Calculated properties

Calculations on EuSrTe3Zn (space group Cmcm, #63) with r2SCAN+rVV10 yield a formation energy of -1.45 eV per atom. With HSE06, we obtain for NiAs-type IrSn (space group P6_3/mmc, #194) (remark: doubtful: it includes the strain energy of another functional's geometry) a formation energy of -0.35 eV per atom.